First-principles data

Ge2BiSb3Te8 (Cm), neutral vacant Te site (Va_Te) (site 7 of 8), 42-atom cell, chemical potentials of the pure elements by rVV10 → defect formation energy 1.56 eV